Computed values

| crystal | symmetry | case | method | result |
|---|---|---|---|---|
| Ba₃In₂O₆ | I4/mmm, #139 | Sn-for-In substitution (SnIn) | r²SCAN with HSE06 band edges | trap level Et − Ev (0/+) 2.09 eV; trap depth Ec − Et (0/+) 0.01 eV |
| BaZnAsF | P4/nmm | Ba vacancy | HSE06 | trap level Et − Ev (-/0) 0.04 eV; trap depth Ec − Et (-/0) 0.97 eV; trap level Et − Ev (2-/-) 0.15 eV; trap depth Ec − Et (2-/-) 0.86 eV |